DFT results

Formula; Space group; Case; Theory; Remark; Result
CdSbP; C2; -; r2SCAN meta-GGA; -; "lowest optical phonon frequency at Γ (imaginary shown as negative) 49.19 cm^-1; direction-averaged lattice contribution to the thermal conductivity at 300 K 2.637 W m-1 K-1; isotopically pure lattice thermal conductivity κ_pure at 300 K, averaged over x, y and z 2.655 W m-1 K-1"
CrN; P63/mmc; -; GW (G0W0@r2SCAN); -; "calculated minimum direct band gap 1.50 eV; calculated band gap in the presence of spin-orbit coupling 1.47 eV; quasiparticle residue at the top of the valence band 0.69; quasiparticle renormalization factor Z at the CBM 0.69"
strontianite (SrCO3); Pnma; O vacancy, crystallographic site 8d, x/a = 0.09, y/b = 0.03, z/c = 0.82; DD-RSH-CAM; -; "E(2+/+) - E_VBM 3.49 eV; E_CBM - E(2+/+) 5.93 eV; E(+/0) - E_VBM 4.51 eV; donor ionization energy (+/0) 4.91 eV; acceptor ionization energy (0/-) 7.67 eV; E_CBM - E(0/-) 1.76 eV"
K2Te; Fm-3m; plane: (0 0 1), along: 1 0 0; r2SCAN meta-GGA; -; "ideal strength τ_max for (001)[100] shear 2.14 GPa; shear strain at peak stress 35 %"
Ca3Co4O9; P1; -; r2SCAN+U; -; magnetization M 0.0 μB/atom
Sr2Zr7O16; R-3; at 300 K; r2SCAN meta-GGA; -; "lattice contribution to the thermal conductivity parallel to a 5.7 W m-1 K-1; b-axis lattice thermal conductivity 5.7 W m-1 K-1; κL,c 6.7 W m-1 K-1"
Cu2ZnMnTe4; I-42m; -; r2SCAN+rVV10; without LO-TO splitting; top zone-centre optical mode 218 cm^-1
orthorhombic perovskite VScO3; -; -; r2SCAN+U shifted to the HSE06 gap; -; "refractive index for 589 nm light polarised parallel to the a-axis 2.55; b-axis refractive index at 589 nm 2.11; RI at 589 nm (along c) 2.49"
In2ZnSe4; P3m1; -; r2SCAN+rVV10; -; "mean Bader charge on zinc atoms 0.82 e; mean Bader charge on indium atoms 1.17 e; mean Bader charge on selenium atoms -0.79 e"
PbSnFe; Ima2; -; GGA-PBEsol; -; magnetization M 0.6 μB/atom
TaEuO4; P2/c; -; r2SCAN meta-GGA; -; "Vzz(Ta) -26.9 ×10²¹ V/m²; EFG asymmetry (Ta) 0.29; absolute value of eQV_zz/h at the tantalum nucleus 2059 MHz; highest NQR transition frequency for Ta 437 MHz"
Al3In2N3P2; R3m; in the unit cell of Ga2Al3N3P2; PET-OMAD-S (machine-learned potential); -; lowest optical phonon frequency at Γ (imaginary shown as negative) -30.00 cm^-1
ZnSiP; C2/m; hole transport; HSE06+SOC; -; "maximum S²σ/τ at 300 K 4.3 ×10¹⁰ W/(m K² s); maximum S²σ/τ at 600 K 14 ×10¹⁰ W/(m K² s); maximum S²σ/τ at 900 K 28 ×10¹⁰ W/(m K² s)"
wadsleyite (Mg2SiO4); Imma; Mg on Si's site; HSE06 hybrid DFT; further charges may be stable; "E(-/2-) - E_VBM 1.91 eV; E_CBM - E(-/2-) 4.72 eV"
SnIrNb6; Pm-3; -; r2SCAN meta-GGA; -; "smallest niobium–niobium separation d_min 2.53 Å; minimum niobium–iridium bond distance d_min 2.90 Å; minimum niobium–tin bond distance d_min 2.94 Å"
V2SiO4; Pmma; -; r2SCAN+U; without scattering by spins; "κph,a (300 K, r2SCAN+U BTE) 26.37 W m-1 K-1; b-axis κL at 300 K from the phonon BTE with r2SCAN+U 23.86 W m-1 K-1; r²SCAN+U Boltzmann transport lattice thermal conductivity κ_lat along [001] at 300 K 23.76 W m-1 K-1; largest eigenvalue of κ_lat (r2SCAN+U, phonon BTE, T = 300 K) 26.37 W m-1 K-1; average κL at 300 K without isotope scattering (r2SCAN+U, phonon BTE) 24.87 W m-1 K-1"
NiAl(110)/BaSrTi2O6(100) [perovskite (110)]; -; -; r2SCAN+rVV10; this method failed a lab check: work of separation; work of separation per unit area 1.34 J m-2
Si(001) contacted by RhSi, with interfacial Ge; -; -; r2SCAN with HSE06 band edges; this method failed its lab check; "n-type SBH 0.66 eV; p-type SBH 0.46 eV"
V3InO8; P1; -; r2SCAN+U; -; bulk modulus K 139 GPa
ordered AgCd0.5Zn1.5GaS4; P1; calculated at 300 K; r2SCAN meta-GGA; -; "upper cut-off frequency enclosing 50% of the integrated spectral thermal conductivity κ(ω) for 100 nm grains 38 cm^-1; upper cut-off frequency enclosing 90% of the integrated spectral thermal conductivity κ(ω) for 100 nm grains 122 cm^-1"
HgNd2O4; C2/m; -; r2SCAN meta-GGA; -; "K/μ 2.42; speed of sound (longitudinal) 4.64 km s⁻¹; shear sound velocity 2.39 km s⁻¹; average sound velocity 2.68 km s⁻¹; Debye temperature (ΘD) 312 K; κph,min 0.80 W m-1 K-1"
Cu3VO4; P-3m1; -; PBEsol+DMFT; -; "largest long-lived d-shell local moment in the paramagnetic state 0.000 Bohr magnetons; maximum short-time (τ = 0) d-shell moment 1.538 Bohr magnetons"
In4PdIrBa2; Amm2; -; r2SCAN meta-GGA; -; electronic DOS at the Fermi energy 0.46 per eV per atom
Ni2Pt2Fe3Mn3; P4mm; at p = 1.5 GPa; GAM; -; magnetization M 2.2 μB/atom
SiC; F-43m; migration of the S interstitial, 3C, +2 charge state; HSE06 hybrid DFT; -; Em (3D) 2.48 eV
RuWV4 (100) surface; Cmmm; thickness t = 6.3 Å; MACE-MPA-0 (machine-learned potential); -; surface energy per unit area 2.6 J m-2
ZnAu2GeTe4; I-4; -; PET-OMat-S (machine-learned potential); -; volume 31 Å^3/atom
K3CsH3Br; Pmmm; -; GGA-PBEsol; -; volume 28 Å^3/atom
RuKO4; I41/a; -; r2SCAN meta-GGA; -; magnetization M 0.0 μB/atom
Ga2CuPd4Cr; P4/mmm; -; r2SCAN+SOC; -; μ₀M_spin 0.47 T
Mo2Ti2C3N; Cmmm; -; PET-MAD-S 1.6 (machine-learned potential); -; lowest optical phonon frequency at Γ (imaginary shown as negative) 105.4 cm^-1
Mg3Te2O6Br2; C2/m; -; r2SCAN+rVV10; -; "number of 5s electrons per tellurium atom in filled states 1.3; Te 5s-band center vs. VBM (occupied states) -8.08 eV; number of 5p electrons per tellurium atom in filled states 1.9; Te 5p-band center vs. VBM (occupied states) -4.05 eV; number of 4p electrons per bromine atom in filled states 5.7; Br 4p-band center vs. VBM (occupied states) -0.81 eV"